Simulation summary

Within r2SCAN, Ca2RhNbO6 (calcium rhodium niobium oxide) (space group P2_1/c) is found to have a vibrational free energy F_vib at T = 50 K of 65 meV/atom, a vibrational free energy F_vib at T = 100 K of 64 meV/atom, a vibrational free energy F_vib at T = 200 K of 56 meV/atom, a vibrational free energy F_vib at T = 298 K of 40 meV/atom, a vibrational free energy F_vib at T = 600 K of -44 meV/atom and a vibrational free energy F_vib at T = 1000 K of -212 meV/atom.
lithium zinc germanate (Li2ZnGeO4) (space group Pc) was studied in r2SCAN, where its vibrational free energy F_vib at T = 50 K equals 74 meV/atom, its vibrational free energy F_vib at T = 100 K equals 73 meV/atom, its vibrational free energy F_vib at T = 200 K equals 66 meV/atom, its vibrational free energy F_vib at T = 298 K equals 53 meV/atom, its vibrational free energy F_vib at T = 600 K equals -24 meV/atom and its vibrational free energy F_vib at T = 1000 K equals -180 meV/atom.
BaCaMgSbP (space group Cmc2_1) was studied in r2SCAN+rVV10, where its vibrational free energy F_vib at T = 50 K equals 29 meV/atom, its vibrational free energy F_vib at T = 100 K equals 24 meV/atom, its vibrational free energy F_vib at T = 200 K equals 3 meV/atom, its vibrational free energy F_vib at T = 298 K equals -29 meV/atom, its vibrational free energy F_vib at T = 600 K equals -169 meV/atom and its vibrational free energy F_vib at T = 1000 K equals -416 meV/atom.
Within r2SCAN, Sr2SnS3F2 (space group Pnma) is found to have a vibrational free energy F_vib at T = 50 K of 36 meV/atom, a vibrational free energy F_vib at T = 100 K of 32 meV/atom, a vibrational free energy F_vib at T = 200 K of 15 meV/atom, a vibrational free energy F_vib at T = 298 K of -12 meV/atom, a vibrational free energy F_vib at T = 600 K of -139 meV/atom and a vibrational free energy F_vib at T = 1000 K of -365 meV/atom.
Within r2SCAN, Cd2OTe (space group I-42d) is found to have a vibrational free energy F_vib at T = 50 K of 30 meV/atom, a vibrational free energy F_vib at T = 100 K of 24 meV/atom, a vibrational free energy F_vib at T = 200 K of -1 meV/atom, a vibrational free energy F_vib at T = 298 K of -36 meV/atom, a vibrational free energy F_vib at T = 600 K of -186 meV/atom and a vibrational free energy F_vib at T = 1000 K of -444 meV/atom.